Formula	Space group	Method	Remark	Result
tetragonal Ni-Au compound Ni₅Au	P4/mmm	HSE	doubtful: the run may have ended in a false, metastable or unconverged electronic or spin state; without LO-TO splitting	top optical phonon 422 cm-1
CaLaInGa	F-43m	MACE-MPA-0 (machine-learned potential)	-	shear modulus (Hill average) 22.34 GPa; Young's modulus (Hill average) 57.01 GPa; elastic constant C11 61.96 GPa; elastic constant C12 32.64 GPa; elastic constant C44 29.63 GPa; Poisson's ratio (Hill average) 0.276
Sc6SiAs2Te3	C2/m	r²SCAN	-	elastic constant (C11) 164 GPa; elastic constant (C12) 30.0 GPa; elastic constant (C13) 35.4 GPa; elastic constant (C22) 142 GPa; elastic constant (C23) 59.2 GPa; elastic constant (C33) 136 GPa
tetragonal Hf-Pd-Pt compound Hf₂Pd₃Pt	P4mm	r²SCAN	-	interband ε2 (3 eV) 12; interband ε2 (5 eV) 14